When Pd₃AgTe₆ (space group R3) is calculated with r2SCAN+rVV10, the wavelength (dip in reflectance) is 740 nm and the reflectance (dip in reflectance) is 63 %.

When RuScY₂ (space group Pnma) is calculated with r2SCAN, the wavelength (dip in reflectance) is 560 nm and the reflectance (dip in reflectance) is 51 %.

We ran r2SCAN on SnAg₂LaGe (space group I4mm) and found that its wavelength (dip in reflectance) is 700 nm and its reflectance (dip in reflectance) is 46 %.

We ran r2SCAN on InAgCa₃ (space group Cmcm) and found that its wavelength (dip in reflectance) is 460 nm and its reflectance (dip in reflectance) is 37 %.

When Bi₃Pd₄Ba₂Sb (space group P-4m2) is calculated with r2SCAN+rVV10, the wavelength (dip in reflectance) is 500 nm and the reflectance (dip in reflectance) is 26 %.

We ran r2SCAN on InAg₂ (space group C2/c) and found that its wavelength (dip in reflectance) is 540 nm and its reflectance (dip in reflectance) is 68 %.

When RhCo₂Te₆ (space group C2/m) is calculated with r2SCAN, the wavelength (dip in reflectance) is 440 nm and the reflectance (dip in reflectance) is 50 %.

When HfGe₂ (space group P6₂22) is calculated with r2SCAN, the wavelength (dip in reflectance) is 720 nm and the reflectance (dip in reflectance) is 58 %.